Calculated properties

formula, space group, method, result
BiCl3, Pnma, r2SCAN+rVV10, unit cell volume (Z = 4) 415.5 Å³; volume per atom 25.97 Å³
RbClO3, R3m, r2SCAN+rVV10, "unit cell volume (hexagonal axes, 15 atoms) 248.1 Å³; volume per atom 16.54 Å³"
Bi₂Ge₂S₅, "Pnma, No. 62", r2SCAN+rVV10, unit cell volume 826.9 Å³; number of formula units Z 4
F₃KRb₂, "C2/c, No. 15", r2SCAN, unit cell volume 508.8 Å³; number of atoms in the cell 24
As₄BeGe₂Zn, "I4̄, No. 82", r2SCAN, unit cell volume (Z = 2) 338.1 Å³
Au2ZnSnSeTe3, Cm, PBEsol, unit cell volume 472.0 Å³; number of formula units Z 2
OSr, "I4̄3d, No. 220", r2SCAN, unit cell volume (Z = 12) 498.2 Å³; volume per atom 20.76 Å³
TaV5C3, C2/m, r2SCAN, unit cell volume 416.9 Å³; number of formula units Z 4
K2Sb2TeSe3, P1, r2SCAN+rVV10, unit cell volume 272.3 Å³; number of atoms in the cell 8
Br₆Li₂SbTl, "R3̄, No. 148", r2SCAN+rVV10+SOC, "unit cell volume (hexagonal axes, Z = 3) 951.5 Å³; volume per atom 31.72 Å³"
BaMgAsH, P3m1, r2SCAN, unit cell volume 89.86 Å³; number of formula units Z 1
BeHgSe₂, "I4̄2d, No. 122", HSE06, unit cell volume (Z = 4) 356.3 Å³; volume per atom 22.27 Å³